1. BaInVF₆ (space group P3m1, no. 156): r2SCAN+U average electron effective mass 29.00 m_0
2. KIn₂WF₈ (space group C2/m, no. 12): r2SCAN+U E_hull 175 meV per atom, mass density 4.82 g/cm^3
3. La₁₂Co₅Ni (space group C2/m, no. 12): r2SCAN+rVV10 net spin moment 0.07 μ_B/atom
4. Cd₂PtBr₈ (space group C2/m, no. 12): r2SCAN+rVV10 Bader partial charge averaged over Cd sites 1.04 e, Bader partial charge averaged over Pt sites 0.64 e, Bader partial charge averaged over Br sites -0.34 e